With r2SCAN meta-GGA, we obtain for rhombohedral CaPd4AuSn2 [R-3m] a width of the photon-energy range with hyperbolic dispersion of 0.00 eV and a ⟨ε_2^inter⟩ (800–2500 nm) of 25. With r2SCAN meta-GGA, we obtain for hexagonal Y4Mg3 [P6/mmm] a width of the photon-energy range with hyperbolic dispersion of 0.00 eV and a ⟨ε_2^inter⟩ (800–2500 nm) of 30.